{"formula": "Ge2SiH", "sg": "P-3", "xc": "r2SCAN+rVV10", "formation enthalpy [eV atom⁻¹]": 0.0}
{"formula": "Li2VO3", "sg": "Fddd", "xc": "r2SCAN+U", "formation enthalpy [eV atom⁻¹]": -2.5}
{"formula": "Sr6HgRe12O48", "sg": "P-3", "xc": "r2SCAN", "formation enthalpy [eV atom⁻¹]": -2.1}
{"formula": "Bi3Sb", "sg": "Pmc21", "xc": "r2SCAN", "formation enthalpy [eV atom⁻¹]": 0.0}
{"formula": "Cs2LiGaF6", "sg": "Fm-3m", "xc": "r2SCAN", "formation enthalpy [eV atom⁻¹]": -3.0}
{"formula": "Rh2Ge3Te3", "sg": "R-3", "xc": "r2SCAN", "formation enthalpy [eV atom⁻¹]": -0.4}
{"formula": "Cu2S", "sg": "P4/nmm", "measured": "Cu2S (phase not stated): formation enthalpy -79.5 kJ/mol", "xc": "r2SCAN+rVV10", "formation enthalpy [eV atom⁻¹]": -0.1}
{"formula": "Pd2Al", "sg": "Pnma", "xc": "rev-vdW-DF2", "formation enthalpy [eV atom⁻¹]": -0.8}